DFT results

LiFeAs (space group Pnma), transition: Néel
functional: PBE force theorem
force-theorem Weiss temperature: -529 K

Rb2MnPdF6 (space group P4/mmm), transition: Néel
functional: PBE force theorem
force-theorem Weiss temperature: -259 K
magnon bandwidth W (force theorem): 412 meV
magnon velocity from the magnetic force theorem: 33.1 km s⁻¹